First-principles data

compound & space group & case & method & remark & result \\
\hline
Ti$_2$PdPt$_2$ & P4/mbm, No. 127 & - & r²SCAN & - & real part of the dielectric function at 633 nm 6.0; ε″(633 nm) 22 \\
SrNiPtGa$_2$ & P4/nmm, No. 129 & - & r²SCAN & - & plasma energy 4.73 eV; RMS Fermi velocity 5.68 ×10⁵ m/s; ρλ 12.9 ×10⁻¹⁶ Ω m²; minimum plasma frequency 3.28 eV; largest principal value of ω$_p$ 5.30 eV; product of bulk resistivity and mean free path (ρ$_{0λ}$) along the optimal axis 10.0 ×10⁻¹⁶ Ω m² \\
half-Heusler ZrCoBi & - & Te$_\text{Bi}$ center, growth conditions giving the lowest defect formation energy & r2SCAN with HSE06 band edges & further charges may be stable & defect formation energy at the valence band maximum (q = +1) -0.79 eV; defect formation energy at the valence band maximum (q = 0) 0.50 eV \\
Ag$_3$AsO$_4$ & P$\bar{4}$3n, No. 218 & - & r2SCAN with spin–orbit coupling & The undoped crystal's own electrons and holes change the coefficient by 10 μV/K or more up to 10²⁰ per cm³ at 300 K, up to 10²⁰ at 600 K and up to 10²¹ at 900 K, and the second set's often at heavier doping and lower temperature too. Those values, of which some even have their sign reversed, hang on the gap, and on giving electrons and holes the same relaxation time. r2SCAN usually makes a gap too narrow. HSE06 gives these bands a gap of 1.23 eV & undoped Seebeck coefficient at 300 K in the density-of-states scattering model -143 μV K⁻¹; undoped Seebeck coefficient at 600 K in the density-of-states scattering model -104 μV K⁻¹; undoped Seebeck coefficient at 900 K in the density-of-states scattering model -91 μV K⁻¹ \\
Mg2PdSn & Pmmn & - & r²SCAN & - & electric field gradient (EFG) V$_{zz}$ at magnesium nuclei 0.48 ×10²¹ V/m²; Mg-site field-gradient asymmetry parameter 0.82; magnitude of C$_Q$(Mg) 2.31 MHz; highest NQR transition frequency for Mg 0.628 MHz; electric field gradient (EFG) V$_{zz}$ at palladium nuclei -0.37 ×10²¹ V/m²; Pd-site field-gradient asymmetry parameter 0.08 \\
MnPt$_2$Cu$_6$ & C2/m, No. 12 & - & r²SCAN & - & total DOS at the Fermi energy calculated with SOC 0.33 per eV per atom; atomization energy per atom with SOC 4.29 eV/atom \\
SrTeSe$_3$ & Pnma, No. 62 & - & r2SCAN+rVV10 & - & electric field gradient (EFG) V$_{zz}$ at strontium nuclei -3.30 ×10²¹ V/m²; Sr-site field-gradient asymmetry parameter 0.25; magnitude of C$_Q$(Sr) 24.3 MHz; highest NQR transition frequency for Sr 4.04 MHz; electric field gradient (EFG) V$_{zz}$ at tellurium nuclei -27.3 ×10²¹ V/m²; Te-site field-gradient asymmetry parameter 0.09 \\
Pd4Cu & I4/m & - & MACE-MPA-0 (machine-learned potential) & - & average volume per atom 14.9 A^3/atom \\
Zr$_3$WFe$_8$ & R3m, No. 160 & - & r²SCAN & - & plasma energy 2.72 eV; RMS Fermi velocity 2.75 ×10⁵ m/s; ρλ 20.2 ×10⁻¹⁶ Ω m²; minimum plasma frequency 2.65 eV; largest principal value of ω$_p$ 2.75 eV; product of bulk resistivity and mean free path (ρ$_{0λ}$) along the optimal axis 19.4 ×10⁻¹⁶ Ω m² \\
Pd$_2$Ag$_3$Au$_4$ & C2/m, No. 12 & - & r²SCAN & - & shear modulus 34.9 GPa; Young modulus 96.9 GPa; ν 0.39; density 14.6 g/cc; incompressibility K 142 GPa; A$_U$ 1.0 \\
Bi$_2$FeO(SeO$_3$)$_2$Cl$_3$ & P2$_1$/m, No. 11 & - & r2SCAN+U+rVV10 & - & maximum sphere-projected spin moment 3.97 Bohr magnetons; mean spin-splitting energy over the uppermost 1 eV of the occupied bands 0.034 eV; splitting between spin-up and spin-down bands averaged over the bottom 1 eV of empty states 0.010 eV; stabilization energy of the best altermagnetic state over the best competing magnetic state 0.0 meV per magnetic atom \\
Y3RhIr2 & Cmmm & - & r²SCAN & - & longitudinal sound velocity v$_L$ 4.03 km/s \\
Y$_2$NiRh & Pmma, No. 51 & (1,1) superlattice & PBEsol & - & K$_0$ 92 GPa \\
Pd4InSi & Pnma & - & r²SCAN & - & 3p orbital population per Si atom (occupied states) 2.6; occupied Si 3p band centre relative to E$_F$ -4.58 eV \\
Sr2Zr3O8 & C2/m & at 12 GPa & rigid-ion Morse (force field) & - & average volume per atom 14.4 A^3/atom \\
Sc2Zr4In3 & C2/m & - & r²SCAN & - & Sc 3d partial density of states at the Fermi level per eV per Sc atom 0.80; Zr 4d partial density of states at the Fermi level per eV per Zr atom 0.89; In 5s partial density of states at the Fermi level per eV per In atom 0.022; In 5p partial density of states at the Fermi level per eV per In atom 0.22 \\